## La3Cu2Al3 (010) (space group Cmcm), terminated by La over 2 La
r²SCAN results
vertical relaxation of surface lanthanum (negative towards the centre of the slab): -0.22 angstrom

## Ba2SbTeSe5 (space group Cmc21), (100) surface, ending in Ba2SbTeSe5 over Ba2SbTeSe5
r2SCAN+rVV10 results
vertical relaxation of surface barium (negative towards the centre of the slab): -0.38 angstrom
vertical relaxation of surface tellurium (negative towards the centre of the slab): -0.12 angstrom
vertical relaxation of surface antimony (negative towards the centre of the slab): 0.08 angstrom

## KIrF6 (space group R-3), (02-21) surface, ending in F over half a plane of K and F
r²SCAN results
vertical relaxation of surface fluorine (negative towards the centre of the slab): 0.06 angstrom

## Ba2WO5 (100) (space group Pnma), terminated by BaO2 (out of BaWO2) over O, W (out of BaWO2) and BaO
r²SCAN results
vertical relaxation of surface oxygen (negative towards the centre of the slab): -0.10 angstrom
vertical relaxation of surface barium (negative towards the centre of the slab): -0.14 angstrom